DFT results

| compound | space group | method | remark | result |
|---|---|---|---|---|
| Pu3NpK3Se8 | R-3m, rhombohedral | r2SCAN+rVV10 | - | volume of the conventional unit cell (hexagonal axes, Z = 3) 1429 Å³ |
| ordered BaAl0.5Ga1.5Se4 | Pm, monoclinic | r2SCAN meta-GGA | - | volume of the conventional unit cell 411.1 Å³; number of atoms in the cell 14 |
| Cu4PtNb | F-43m, cubic | SG4 | - | volume of the conventional unit cell (24 atoms) 304.7 Å³; volume per atom 12.70 Å³ |
| BaSbO3 | P-1, triclinic | r2SCAN meta-GGA | - | volume of the conventional unit cell (Z = 8) 621.6 Å³; volume per atom 15.54 Å³ |
| Zr3Nb2Si3C | Ama2 | r2SCAN meta-GGA | - | volume of the conventional unit cell (Z = 4) 579.6 Å³ |
| Ca3NF3 | P21/m, monoclinic | PBEsol+D3 | - | volume of the conventional unit cell 206.1 Å³; number of formula units Z 2 |
| CuCaSb | P63/mmc, hexagonal | DFT (PBEsol) | - | volume of the conventional unit cell (6 atoms) 135.2 Å³ |
| Au5Ni | C2/m, monoclinic | EAM (force field) | doubtful: it relaxed to a cell whose proportions differ from the given one's by over 8% | volume of the conventional unit cell 193.0 Å³; number of formula units Z 2 |